Calculations on Fm-3m Rb2Te(111) on Fd-3m CoCr2O4(111) with r²SCAN+rVV10 with HSE06 band edges yield a valence-band offset (film minus the substrate) of 0.294 eV and a conduction-band offset (film minus the substrate) of -1.04 eV. With HSE06, we obtain for zircon-type ScAsO4 in I41/amd a calculated direct band gap of 6.00 eV and a calculated band gap with SOC of 6.00 eV.